Crystal, Symmetry, Functional, Unit cell volume (18 atoms) [Å³]
K2Li2HfTe4, C222, r2SCAN, 625.5